First-principles data

With r2SCAN+rVV10, we obtain for Sr6Se5S [C2/m, no. 12] (absolute temperature 600 K) a lattice thermal conductivity of 4.3 W/(m K), an isotopically pure lattice thermal conductivity of 4.4 W/(m K), a lattice thermal conductivity in 100 nm grains of 3.2 W/(m K), a lattice thermal diffusivity of 3.1 mm²/s, an isochoric heat capacity of 1.38 MJ/(m³ K) and a heat capacity weighted anharmonic linewidth percent of frequency of 2.2.
With DFT-r2SCAN, we obtain for wurtzite BeSe [P63mc] (at 600 K) a lattice thermal conductivity (a) of 41 W/(m K), a lattice thermal conductivity (b) of 41 W/(m K) and a lattice thermal conductivity (c) of 41 W/(m K).
Calculations on NaGaTe2 [I4/mcm] (at 300 K) with r2SCAN+rVV10 yield a lattice thermal conductivity of 1.1 W/(m K), an isotopically pure lattice thermal conductivity of 1.1 W/(m K), a lattice thermal conductivity in 100 nm grains of 0.93 W/(m K), a lattice thermal diffusivity of 0.76 mm²/s, an isochoric heat capacity of 1.42 MJ/(m³ K) and a heat capacity weighted anharmonic linewidth percent of frequency of 5.6.
With DFT-r2SCAN, we obtain for La3BO3N2 [Pnma, no. 62] (absolute temperature 300 K) a lattice thermal conductivity (a) of 2.5 W/(m K), a lattice thermal conductivity (b) of 3.8 W/(m K) and a lattice thermal conductivity (c) of 2.4 W/(m K).
With DFT-r2SCAN, we obtain for Na5Gd4Si4O16F [I-4] (at 300 K) a lattice thermal conductivity of 1.4 W/(m K), an isotopically pure lattice thermal conductivity of 1.4 W/(m K), a lattice thermal conductivity in 100 nm grains of 1.2 W/(m K), a lattice thermal diffusivity of 0.54 mm²/s, an isochoric heat capacity of 2.50 MJ/(m³ K) and a heat capacity weighted anharmonic linewidth percent of frequency of 4.2.
With DFT-r2SCAN, we obtain for SrZn(SeO4)2 [R-3, no. 148] (absolute temperature 300 K) a lattice thermal conductivity (a) of 1.2 W/(m K), a lattice thermal conductivity (b) of 1.2 W/(m K) and a lattice thermal conductivity (c) of 1.1 W/(m K).
With DFT-r2SCAN, we obtain for OsSbSe [P2_1/c, no. 14] (absolute temperature 300 K) a lattice thermal conductivity of 21 W/(m K), an isotopically pure lattice thermal conductivity of 22 W/(m K), a lattice thermal conductivity in 100 nm grains of 10 W/(m K), a lattice thermal diffusivity of 11 mm²/s, an isochoric heat capacity of 1.93 MJ/(m³ K) and a heat capacity weighted anharmonic linewidth percent of frequency of 0.24.
With DFT-r2SCAN, we obtain for Li2WO4-IV [C2/c, no. 15] (absolute temperature 300 K) a lattice thermal conductivity (a) of 4.0 W/(m K), a lattice thermal conductivity (b) of 3.0 W/(m K) and a lattice thermal conductivity (c) of 5.7 W/(m K).
Calculations on CaB2S4 [Cccm, no. 66] (absolute temperature 600 K) with DFT-r2SCAN yield a lattice thermal conductivity (a) of 9.1 W/(m K), a lattice thermal conductivity (b) of 2.2 W/(m K) and a lattice thermal conductivity (c) of 2.0 W/(m K).
Calculations on CuTeSeCl [P2_1/c, no. 14] (absolute temperature 300 K) with r2SCAN+rVV10 yield a lattice thermal conductivity (a) of 1.8 W/(m K), a lattice thermal conductivity (b) of 1.4 W/(m K) and a lattice thermal conductivity (c) of 1.0 W/(m K).
Calculations on Ca2ZnAsP [Cmc2_1, no. 36] (absolute temperature 600 K) with DFT-r2SCAN yield a lattice thermal conductivity (a) of 2.1 W/(m K), a lattice thermal conductivity (b) of 0.98 W/(m K) and a lattice thermal conductivity (c) of 1.4 W/(m K).
With r2SCAN+U, we obtain for Mg2FeF6 [P4_2/mnm, no. 136] (absolute temperature 300 K) a lattice thermal conductivity of 10 W/(m K), an isotopically pure lattice thermal conductivity of 10 W/(m K), a lattice thermal conductivity in 100 nm grains of 7.9 W/(m K), a lattice thermal diffusivity of 3.4 mm²/s, an isochoric heat capacity of 3.03 MJ/(m³ K) and a heat capacity weighted anharmonic linewidth percent of frequency of 1.6.
With DFT-r2SCAN, we obtain for NaAl(AsO4)F [C2/c, no. 15] (absolute temperature 600 K) a lattice thermal conductivity of 3.2 W/(m K), an isotopically pure lattice thermal conductivity of 3.2 W/(m K), a lattice thermal conductivity in 100 nm grains of 2.9 W/(m K), a lattice thermal diffusivity of 0.95 mm²/s, an isochoric heat capacity of 3.39 MJ/(m³ K) and a heat capacity weighted anharmonic linewidth percent of frequency of 4.8.
Calculations on BaSrAg2Se2F2 [P4mm, no. 99] (absolute temperature 300 K) with DFT-r2SCAN yield a lattice thermal conductivity of 0.95 W/(m K), an isotopically pure lattice thermal conductivity of 0.96 W/(m K), a lattice thermal conductivity in 100 nm grains of 0.85 W/(m K), a lattice thermal diffusivity of 0.51 mm²/s, an isochoric heat capacity of 1.86 MJ/(m³ K) and a heat capacity weighted anharmonic linewidth percent of frequency of 7.2.
With DFT-r2SCAN, we obtain for NaSr2PuO6 [P2_1/c, no. 14] (absolute temperature 600 K) a lattice thermal conductivity (a) of 1.4 W/(m K), a lattice thermal conductivity (b) of 1.2 W/(m K) and a lattice thermal conductivity (c) of 1.3 W/(m K).
Calculations on Ba3ZnB5O10(PO4) [Pmn21] (at 600 K) with DFT-r2SCAN yield a lattice thermal conductivity of 1.1 W/(m K), an isotopically pure lattice thermal conductivity of 1.1 W/(m K), a lattice thermal conductivity in 100 nm grains of 1.0 W/(m K), a lattice thermal diffusivity of 0.40 mm²/s, an isochoric heat capacity of 2.75 MJ/(m³ K) and a heat capacity weighted anharmonic linewidth percent of frequency of 6.0.